Computed values

Co2Y2Ca (R-3m, rhombohedral), element: Ca | PBEsol, harmonic | one-dimensional root mean square displacement of calcium atoms at 298 K (PBEsol) 0.133 Å